{"formula": "Pt2GeO6", "sg": "C2/m", "case": "hole transport", "xc": "r2SCAN + spin-orbit coupling", "thermoelectric power (TEP) at 600 K with doping of 1e+18 per cubic centimetre [uV/K]": 774, "thermoelectric power (TEP) at 600 K with doping of 1e+19 per cubic centimetre [uV/K]": 576, "thermoelectric power (TEP) at 600 K with doping of 1e+20 per cubic centimetre [uV/K]": 378, "thermoelectric power (TEP) at 600 K with doping of 1e+21 per cubic centimetre [uV/K]": 186}
{"formula": "TiCrSbO6", "sg": "P42nm", "xc": "HSE06, on the structure from r2SCAN+U, of the electrons alone, at long wavelengths", "refractive index from the HSE06 hybrid functional": 2.212, "birefringence Δn calculated with HSE06": 0.159}